Calculated properties

[r2SCAN+rVV10] CH/GaS van der Waals heterostructure: binding energy = 12.7 meV/Å², spacing = 2.75 Å, interface dipole = -0.0138 eV